1. monoclinic MoHg2O4 in #13: r2SCAN+rVV10 maximum eigenvalue of the hole effective-mass tensor 3.68 mₑ, splitting between the top two valence bands at the VBM 0.20 eV, minimum energy separation to the next conduction band for states near the CBM 0.85 eV, closest approach in energy of the top valence band to the next lower band around the VBM 0.05 eV
2. rhombohedral KSH in #160: r2SCAN+rVV10 maximum eigenvalue of the hole effective-mass tensor 1.85 mₑ, splitting between the top two valence bands at the VBM 0.00 eV, smallest direct gap between the first and second conduction bands near the band edge 2.30 eV, closest approach in energy of the top valence band to the next lower band around the VBM 0.00 eV, abs(E_c↑ − E_c↓) 0.00 eV, magnitude of the exchange splitting of the valence band edge 0.00 eV
3. orthorhombic HfCuTlSe3 in #63: a calculation of effective masses (r2SCAN on HSE06's structure, without spin-orbit coupling) (remark: or more) maximum eigenvalue of the hole effective-mass tensor 50 mₑ
4. Cu2ZnSiSe4 in I-42m: r2SCAN meta-GGA maximum eigenvalue of the hole effective-mass tensor 0.73 mₑ, splitting between the top two valence bands at the VBM 0.00 eV, minimum energy separation to the next conduction band for states near the CBM 0.99 eV, closest approach in energy of the top valence band to the next lower band around the VBM 0.00 eV, abs(E_c↑ − E_c↓) 0.00 eV, magnitude of the exchange splitting of the valence band edge 0.00 eV
5. LiBeSb in F-43m: r2SCAN meta-GGA maximum eigenvalue of the hole effective-mass tensor 0.24 mₑ, splitting between the top two valence bands at the VBM 0.00 eV, minimum energy separation to the next conduction band for states near the CBM 0.90 eV, closest approach in energy of the top valence band to the next lower band around the VBM 0.00 eV, abs(E_c↑ − E_c↓) 0.00 eV, magnitude of the exchange splitting of the valence band edge 0.00 eV
6. Bi2GeO5 in Cmc21: r2SCAN meta-GGA maximum eigenvalue of the hole effective-mass tensor 5.97 mₑ, splitting between the top two valence bands at the VBM 0.49 eV, minimum energy separation to the next conduction band for states near the CBM 1.10 eV, closest approach in energy of the top valence band to the next lower band around the VBM 0.26 eV
7. orthorhombic Ag2S in #63: r2SCAN+rVV10 maximum eigenvalue of the hole effective-mass tensor 2.771 mₑ, splitting between the top two valence bands at the VBM 0.67 eV, limited electron density-of-states effective mass 0.43 mₑ; vs experimental value: Ag2S (α, monoclinic, P21/c): hole mass 7.8 m_e (density-of-states)
8. β-MnSe: r2SCAN+rVV10 maximum eigenvalue of the hole effective-mass tensor 4.14 mₑ, splitting between the top two valence bands at the VBM 0.30 eV, minimum energy separation to the next conduction band for states near the CBM 0.49 eV, closest approach in energy of the top valence band to the next lower band around the VBM 0.00 eV
9. hexagonal Be3RaO4 in #190: r2SCAN meta-GGA maximum eigenvalue of the hole effective-mass tensor 2.55 mₑ, splitting between the top two valence bands at the VBM 0.33 eV, minimum energy separation to the next conduction band for states near the CBM 0.38 eV, closest approach in energy of the top valence band to the next lower band around the VBM 0.12 eV
10. SrAgP in P63/mmc: r2SCAN+rVV10 maximum eigenvalue of the hole effective-mass tensor 0.91 mₑ, splitting between the top two valence bands at the VBM 0.00 eV, minimum energy separation to the next conduction band for states near the CBM 0.00 eV, closest approach in energy of the top valence band to the next lower band around the VBM 0.00 eV, heavier-carrier mean m* 0.55 mₑ, electron vs. hole anisotropy contrast 1.4
11. orthorhombic In2AsSeI in #31: r2SCAN+rVV10 (remark: or more) maximum eigenvalue of the hole effective-mass tensor 50 mₑ
12. rhombohedral Ge2P2Se6 in #148: r2SCAN+rVV10 maximum eigenvalue of the hole effective-mass tensor 1.00 mₑ, splitting between the top two valence bands at the VBM 0.50 eV, minimum energy separation to the next conduction band for states near the CBM 0.97 eV, closest approach in energy of the top valence band to the next lower band around the VBM 0.33 eV, abs(E_c↑ − E_c↓) 0.00 eV, magnitude of the exchange splitting of the valence band edge 0.00 eV
13. SrMg2Sb2 in P-3m1: r2SCAN meta-GGA maximum eigenvalue of the hole effective-mass tensor 0.52 mₑ, splitting between the top two valence bands at the VBM 0.00 eV, minimum energy separation to the next conduction band for states near the CBM 1.12 eV, closest approach in energy of the top valence band to the next lower band around the VBM 0.00 eV, abs(E_c↑ − E_c↓) 0.00 eV, magnitude of the exchange splitting of the valence band edge 0.00 eV
14. monoclinic AsSeI in #14: r2SCAN+rVV10 maximum eigenvalue of the hole effective-mass tensor 8.091 mₑ, splitting between the top two valence bands at the VBM 0.69 eV, limited electron density-of-states effective mass 0.90 mₑ